* Pt₂LaB [P6₂22], free holes: r2SCAN with spin–orbit coupling (remark: The undoped crystal's own electrons and holes change the coefficient by 10 μV/K or more up to 10²¹ per cm³ at 300 K, up to 10²¹ at 600 K and up to 10²¹ at 900 K, and the second set's often at heavier doping and lower temperature too. Those values, of which some even have their sign reversed, hang on the overlap, and on giving electrons and holes the same relaxation time. r2SCAN can close a real gap. HSE06 gives these bands no gap) (S²σ/τ)_max at T = 300 K 0.00029 ×10¹⁰ W/(m K² s), (S²σ/τ)_max at T = 600 K 6.7e-06 ×10¹⁰ W/(m K² s)
* Ag3SiP7 [P21/m], electrons: r2SCAN with spin–orbit coupling (remark: The undoped crystal's own electrons and holes change the coefficient by 10 μV/K or more up to 10¹⁸ per cm³ at 600 K and up to 10¹⁹ at 900 K, and the second set's often at heavier doping and lower temperature too. Those values hang on the gap, and on giving electrons and holes the same relaxation time. r2SCAN usually makes a gap too narrow. HSE06 gives these bands a gap of 0.96 eV) (S²σ/τ)_max at T = 300 K 8.4 ×10¹⁰ W/(m K² s), (S²σ/τ)_max at T = 600 K 22 ×10¹⁰ W/(m K² s), (S²σ/τ)_max at T = 900 K 35 ×10¹⁰ W/(m K² s)
* MgCaTe₂ [R3̄m], free holes: HSE06 with spin–orbit coupling (S²σ/τ)_max at T = 300 K 5.9 ×10¹⁰ W/(m K² s), (S²σ/τ)_max at T = 600 K 16 ×10¹⁰ W/(m K² s), (S²σ/τ)_max at T = 900 K 28 ×10¹⁰ W/(m K² s)
* ordered Cs₀.₄Li₀.₆I [C2/m], free holes: r2SCAN with spin–orbit coupling (S²σ/τ)_max at T = 300 K 4.4 ×10¹⁰ W/(m K² s), (S²σ/τ)_max at T = 600 K 9.2 ×10¹⁰ W/(m K² s), (S²σ/τ)_max at T = 900 K 12 ×10¹⁰ W/(m K² s)
* ordered PtSe₀.₅S₀.₅ [P4̄m2], n-type carriers: r2SCAN with spin–orbit coupling (remark: The undoped crystal's own electrons and holes change the coefficient by 10 μV/K or more up to 10¹⁹ per cm³ at 600 K and up to 10¹⁹ at 900 K, and the second set's often at heavier doping and lower temperature too. Those values hang on the gap, and on giving electrons and holes the same relaxation time. r2SCAN usually makes a gap too narrow. HSE06 gives these bands a gap of 1.38 eV) (S²σ/τ)_max at T = 300 K 8.0 ×10¹⁰ W/(m K² s), (S²σ/τ)_max at T = 600 K 28 ×10¹⁰ W/(m K² s), (S²σ/τ)_max at T = 900 K 54 ×10¹⁰ W/(m K² s)
* KNaS [Pnma], holes: r2SCAN with spin–orbit coupling (S²σ/τ)_max at T = 300 K 9.5 ×10¹⁰ W/(m K² s), (S²σ/τ)_max at T = 600 K 19 ×10¹⁰ W/(m K² s), (S²σ/τ)_max at T = 900 K 23 ×10¹⁰ W/(m K² s)
* Mg₄TeSe₂S [P4̄m2], n-type carriers: HSE06 with spin–orbit coupling maximum PF/τ at 900 K with a Seebeck coefficient of at least 100 μV/K in magnitude 11 ×10¹⁰ W/(m K² s)
* warwickite-type MgScO₄B, free holes: HSE06 with spin–orbit coupling (S²σ/τ)_max at T = 300 K 11 ×10¹⁰ W/(m K² s), (S²σ/τ)_max at T = 600 K 16 ×10¹⁰ W/(m K² s), (S²σ/τ)_max at T = 900 K 17 ×10¹⁰ W/(m K² s)
* Zn₂Na₂O₃ [P2₁/c], n-type carriers: r2SCAN with spin–orbit coupling (S²σ/τ)_max at T = 300 K 2.1 ×10¹⁰ W/(m K² s), (S²σ/τ)_max at T = 600 K 5.9 ×10¹⁰ W/(m K² s), (S²σ/τ)_max at T = 900 K 11 ×10¹⁰ W/(m K² s)
* K₂SiO₂N₂H₄ [P2₁/c], n-type carriers: r2SCAN with spin–orbit coupling (S²σ/τ)_max at T = 300 K 2.9 ×10¹⁰ W/(m K² s), (S²σ/τ)_max at T = 600 K 8.0 ×10¹⁰ W/(m K² s), (S²σ/τ)_max at T = 900 K 15 ×10¹⁰ W/(m K² s)
* lithium lanthanum polyphosphate [C2/c], free holes: r2SCAN with spin–orbit coupling (remark: The holes are so heavy that they may hop rather than move in bands, which the calculation assumes) (S²σ/τ)_max at T = 300 K 3.5 ×10¹⁰ W/(m K² s), (S²σ/τ)_max at T = 600 K 3.8 ×10¹⁰ W/(m K² s), (S²σ/τ)_max at T = 900 K 3.7 ×10¹⁰ W/(m K² s)
* Er2O2S [P-3m1], holes: r2SCAN with spin–orbit coupling maximum PF/τ at 300 K with a Seebeck coefficient of at least 100 μV/K in magnitude 11 ×10¹⁰ W/(m K² s)
* ZrOF2 [Pca21], electrons: r2SCAN with spin–orbit coupling (S²σ/τ)_max at T = 300 K 21 ×10¹⁰ W/(m K² s), (S²σ/τ)_max at T = 600 K 29 ×10¹⁰ W/(m K² s), (S²σ/τ)_max at T = 900 K 30 ×10¹⁰ W/(m K² s)
* C16H22CdN4O8 [P-1], holes: r2SCAN with spin–orbit coupling (S²σ/τ)_max at T = 300 K 6.2 ×10¹⁰ W/(m K² s), (S²σ/τ)_max at T = 600 K 7.5 ×10¹⁰ W/(m K² s), (S²σ/τ)_max at T = 900 K 8.2 ×10¹⁰ W/(m K² s)
* Mg3BiN [Pm-3m], electrons: r2SCAN with spin–orbit coupling (remark: The undoped crystal's own electrons and holes change the coefficient by 10 μV/K or more up to 10¹⁸ per cm³ at 900 K, and the second set's often at heavier doping and lower temperature too. Those values hang on the gap, and on giving electrons and holes the same relaxation time. r2SCAN usually makes a gap too narrow. HSE06 gives these bands a gap of 0.80 eV) maximum PF/τ at 300 K with a Seebeck coefficient of at least 100 μV/K in magnitude 6.0 ×10¹⁰ W/(m K² s), maximum PF/τ at 600 K with a Seebeck coefficient of at least 100 μV/K in magnitude 21 ×10¹⁰ W/(m K² s), maximum PF/τ at 900 K with a Seebeck coefficient of at least 100 μV/K in magnitude 56 ×10¹⁰ W/(m K² s)
* ZnTe [F-43m], electrons: HSE06 with spin–orbit coupling (S²σ/τ)_max at T = 300 K 11 ×10¹⁰ W/(m K² s), (S²σ/τ)_max at T = 600 K 39 ×10¹⁰ W/(m K² s), (S²σ/τ)_max at T = 900 K 85 ×10¹⁰ W/(m K² s)
* GaCuTeSe [R3m], n-type carriers: r2SCAN with spin–orbit coupling (remark: The undoped crystal's own electrons and holes change the coefficient by 10 μV/K or more up to 10²¹ per cm³ at 300 K, up to 10²¹ at 600 K and up to 10²¹ at 900 K, and the second set's often at heavier doping and lower temperature too. Those values hang on the overlap, and on giving electrons and holes the same relaxation time. r2SCAN can close a real gap. HSE06 gives these bands no gap) (S²σ/τ)_max at T = 300 K 19 ×10¹⁰ W/(m K² s), (S²σ/τ)_max at T = 600 K 41 ×10¹⁰ W/(m K² s), (S²σ/τ)_max at T = 900 K 52 ×10¹⁰ W/(m K² s)
* rubidium tetrabromoaurate(III) [P2₁/c], free holes: r2SCAN with spin–orbit coupling (remark: The undoped crystal's own electrons and holes change the coefficient by 10 μV/K or more up to 10¹⁸ per cm³ at 900 K, and the second set's often at heavier doping and lower temperature too. Those values hang on the gap, and on giving electrons and holes the same relaxation time. r2SCAN usually makes a gap too narrow; The holes are so heavy that they may hop rather than move in bands, which the calculation assumes) (S²σ/τ)_max at T = 300 K 11 ×10¹⁰ W/(m K² s), (S²σ/τ)_max at T = 600 K 15 ×10¹⁰ W/(m K² s), (S²σ/τ)_max at T = 900 K 15 ×10¹⁰ W/(m K² s)
* WMg₃N₄ [Pmn2₁], free holes: r2SCAN with spin–orbit coupling (S²σ/τ)_max at T = 300 K 19 ×10¹⁰ W/(m K² s), (S²σ/τ)_max at T = 600 K 33 ×10¹⁰ W/(m K² s), (S²σ/τ)_max at T = 900 K 38 ×10¹⁰ W/(m K² s)
* Ca2GaAlO5 [Ima2], holes: HSE06 with spin–orbit coupling (S²σ/τ)_max at T = 300 K 8.2 ×10¹⁰ W/(m K² s), (S²σ/τ)_max at T = 600 K 16 ×10¹⁰ W/(m K² s), (S²σ/τ)_max at T = 900 K 24 ×10¹⁰ W/(m K² s)
* AgGa3As2Se2 [P-4m2], electrons: HSE06 with spin–orbit coupling (S²σ/τ)_max at T = 300 K 1.1 ×10¹⁰ W/(m K² s), (S²σ/τ)_max at T = 600 K 4.2 ×10¹⁰ W/(m K² s), (S²σ/τ)_max at T = 900 K 12 ×10¹⁰ W/(m K² s)
* lanthanum(III) oxide [R3̄c], n-type carriers: r2SCAN with spin–orbit coupling (S²σ/τ)_max at T = 300 K 4.0 ×10¹⁰ W/(m K² s), (S²σ/τ)_max at T = 600 K 14 ×10¹⁰ W/(m K² s), (S²σ/τ)_max at T = 900 K 25 ×10¹⁰ W/(m K² s)
* wurtzite-stannite SnHgAg₂Se₄, n-type carriers: r2SCAN with spin–orbit coupling (remark: The undoped crystal's own electrons and holes change the coefficient by 10 μV/K or more up to 10¹⁸ per cm³ at 300 K, up to 10¹⁹ at 600 K and up to 10¹⁹ at 900 K, and the second set's often at heavier doping and lower temperature too. Those values hang on the gap, and on giving electrons and holes the same relaxation time. r2SCAN usually makes a gap too narrow. HSE06 gives these bands a gap of 0.41 eV) (S²σ/τ)_max at T = 300 K 0.65 ×10¹⁰ W/(m K² s), (S²σ/τ)_max at T = 600 K 2.1 ×10¹⁰ W/(m K² s), (S²σ/τ)_max at T = 900 K 4.5 ×10¹⁰ W/(m K² s)
* ZnLa₂BaO₅ [I4/mcm], free holes: HSE06 with spin–orbit coupling (S²σ/τ)_max at T = 300 K 8.4 ×10¹⁰ W/(m K² s), (S²σ/τ)_max at T = 600 K 23 ×10¹⁰ W/(m K² s), (S²σ/τ)_max at T = 900 K 32 ×10¹⁰ W/(m K² s)